crystal, space group, method, result
Sc2IrZn, Fm-3m, DFT-r2SCAN, distance to the convex hull 6 meV atom⁻¹; cohesive energy Ec 4.95 eV/atom; DOS(EF) 0.51 per eV per atom; band-structure Sommerfeld coefficient γ_band 4.76 mJ/(mol K²); density 8.33 g/cm3; formation energy with SOC -0.779 eV/atom
Ga3In8Sr3, "Immm, No. 71", DFT-r2SCAN, distance to the convex hull 67 meV atom⁻¹; cohesive energy Ec 2.75 eV/atom; DOS(EF) 0.38 per eV per atom; band-structure Sommerfeld coefficient γ_band 12.6 mJ/(mol K²); density 6.20 g/cm3
Br6IrKNa, "P312, No. 149", r²SCAN+rVV10, distance to the convex hull 90 meV atom⁻¹; cohesive energy Ec 3.00 eV/atom; DOS(EF) 0.51 per eV per atom; band-structure Sommerfeld coefficient γ_band 10.80 mJ/(mol K²); density 4.26 g/cm3; formation energy with SOC -0.956 eV/atom
CFe3Ti, "Pm-3m, No. 221", DFT-r2SCAN, distance to the convex hull 348 meV atom⁻¹; cohesive energy Ec 5.30 eV/atom; DOS(EF) 0.45 per eV per atom; band-structure Sommerfeld coefficient γ_band 5.35 mJ/(mol K²); density 6.73 g/cm3
CuNbPd6, "P4/mmm, No. 123", DFT-r2SCAN, distance to the convex hull 0.0 meV atom⁻¹; cohesive energy Ec 4.67 eV/atom; DOS(EF) 0.68 per eV per atom; band-structure Sommerfeld coefficient γ_band 12.80 mJ/(mol K²); density 11.19 g/cm3
Ca4Ge3Pt4, "C2/c, No. 15", DFT-r2SCAN, distance to the convex hull 0.0 meV atom⁻¹; cohesive energy Ec 4.90 eV/atom; DOS(EF) 0.28 per eV per atom; band-structure Sommerfeld coefficient γ_band 7.4 mJ/(mol K²); density 8.53 g/cm3; formation energy with SOC -0.998 eV/atom
NiPd2Pt6, "C2/m, No. 12", DFT-r2SCAN, distance to the convex hull 13 meV atom⁻¹; cohesive energy Ec 5.27 eV/atom; DOS(EF) 1.16 per eV per atom; band-structure Sommerfeld coefficient γ_band 24.57 mJ/(mol K²); density 17.96 g/cm3; formation energy with SOC -0.051 eV/atom
Ag4Sn4Sr3, "Immm, No. 71", DFT-r2SCAN, distance to the convex hull 32 meV atom⁻¹; cohesive energy Ec 3.17 eV/atom; DOS(EF) 0.54 per eV per atom; band-structure Sommerfeld coefficient γ_band 14.0 mJ/(mol K²); density 6.70 g/cm3; formation energy with SOC -0.458 eV/atom
AgCaO2, "Pmma, No. 51", DFT-r2SCAN, distance to the convex hull 7 meV atom⁻¹; cohesive energy Ec 4.39 eV/atom; DOS(EF) 0.22 per eV per atom; band-structure Sommerfeld coefficient γ_band 2.08 mJ/(mol K²); density 5.62 g/cm3
CF2Ti2 MXene, -, r²SCAN+rVV10, distance to the convex hull 0.0 meV atom⁻¹; cohesive energy Ec 6.30 eV/atom; DOS(EF) 0.39 per eV per atom; band-structure Sommerfeld coefficient γ_band 4.65 mJ/(mol K²); density 4.36 g/cm3
IrRu3Zr4, "Pmmm, No. 47", DFT-r2SCAN, distance to the convex hull 27 meV atom⁻¹; cohesive energy Ec 6.85 eV/atom; DOS(EF) 0.46 per eV per atom; band-structure Sommerfeld coefficient γ_band 8.64 mJ/(mol K²); density 10.25 g/cm3; formation energy with SOC -0.754 eV/atom
Ca2AgOsO6, R3, DFT-r2SCAN, distance to the convex hull 14 meV atom⁻¹; cohesive energy Ec 5.07 eV/atom; DOS(EF) 0.40 per eV per atom; band-structure Sommerfeld coefficient γ_band 9.4 mJ/(mol K²); density 5.88 g/cm3; formation energy with SOC -1.858 eV/atom
C4TeY6, "Cmcm, No. 63", DFT-r2SCAN, distance to the convex hull 54 meV atom⁻¹; cohesive energy Ec 5.85 eV/atom; DOS(EF) 0.22 per eV per atom; band-structure Sommerfeld coefficient γ_band 5.6 mJ/(mol K²); density 5.40 g/cm3; formation energy with SOC -0.627 eV/atom
BaFPRh, "P4/nmm, No. 129", DFT-r2SCAN, distance to the convex hull 9 meV atom⁻¹; cohesive energy Ec 5.18 eV/atom; DOS(EF) 0.30 per eV per atom; band-structure Sommerfeld coefficient γ_band 2.88 mJ/(mol K²); density 6.14 g/cm3
Ba2Pd6PtSi, "C2/m, No. 12", DFT-r2SCAN, distance to the convex hull 73 meV atom⁻¹; cohesive energy Ec 4.50 eV/atom; DOS(EF) 0.26 per eV per atom; band-structure Sommerfeld coefficient γ_band 6.1 mJ/(mol K²); density 8.82 g/cm3; formation energy with SOC -0.589 eV/atom
Fe4GeP3Sr2, "Amm2, No. 38", DFT-r2SCAN, distance to the convex hull 53 meV atom⁻¹; cohesive energy Ec 4.26 eV/atom; DOS(EF) 0.57 per eV per atom; band-structure Sommerfeld coefficient γ_band 13.3 mJ/(mol K²); density 5.13 g/cm3